Crystal; Symmetry; Theory; Unit cell volume [Å³]; Number of atoms in the cell
Ca3HfTiO7; I4mm; DFT-PBEsol; 309.5; 24